Formula, Symmetry, Case, Theory, Average hole effective mass (G0W0) [m_e]
B2Ba3O12Ti3, P-62m, "start: r²SCAN, carriers: holes", "G₀W₀@r2SCAN, with spin-orbit coupling where it matters, averaged at 300 K, over all directions", 5.79